Simulation summary

V5P2N (Pbam) / r2SCAN meta-GGA / magnetic moment per atom 0.00 μB per atom
Ba2CrNbO6 (Fm-3m) / HSE06 hybrid DFT (remark: not the ground state) / magnetic moment per atom 0.30 μB per atom
CoSnO3 (R-3), uniaxial ε_[0001] = -3%, ε⊥ = 0 / DFT-LDA / magnetic moment per atom 0.60 μB per atom
CuTaWO6 (P-421m) / r²SCANh / magnetic moment per atom 0.00 μB per atom
ZnMn3Nb2O9 (P3c1) / r²SCAN+U / magnetic moment per atom 0.33 μB per atom
Sc6OsO12 (R-3) / r2SCAN meta-GGA (remark: the magnetic order is undecided) / magnetic moment per atom 0.11 μB per atom
Sc3MgCo4Si4 (Pm) / r2SCAN meta-GGA / magnetic moment per atom 0.00 μB per atom
CaB2TeO6 (P32) / r2SCAN meta-GGA / magnetic moment per atom 0.00 μB per atom
FeRhIr2 (C2/m) / r2SCAN meta-GGA / magnetic moment per atom 0.00 μB per atom
U2NiZnSn2 (P-6m2) / AM05 / magnetic moment per atom 0.76 μB per atom
Cs2KMoCl6 (Fm-3m) / r²SCAN+U+rVV10 / magnetic moment per atom 0.00 μB per atom
KInTe2 (I4/mcm) / r2SCAN meta-GGA / magnetic moment per atom 0.00 μB per atom